With HSE06, we obtain for SiSn [R-3m, No. 166] a unit cell volume (hexagonal axes) of 646.0 Å³ and a number of formula units Z of 12.
With PBEsol, we obtain for K2In2PbSn [P4mm] a unit cell volume (6 atoms) of 200.2 Å³.
With PBEsol, we obtain for CaBePH [P3m1, No. 156] a cell volume (4 atoms) of 52.25 Å³.
With rev-vdW-DF2, we obtain for In3Ga3S2Se4 [Cm, No. 8] a conventional cell volume (24 atoms) of 634.8 Å³ and a volume per atom of 26.45 Å³.